1. Hf3Ge2 (space group P4/mbm, No. 127): HSE06 hybrid DFT volume of the unit cell 188.5 Å³, number of formula units Z 2
2. MoSi (space group P213): r2SCAN meta-GGA volume of the conventional unit cell (8 atoms) 114.7 Å³